formula; space group; theory; correction by diffusion Monte Carlo to the cohesive energy [eV per atom]
cubic Mg₃NSb; Pm3̄m; diffusion Monte Carlo on cohesion (with LDA's fixed nodes, against r2SCAN); -0.13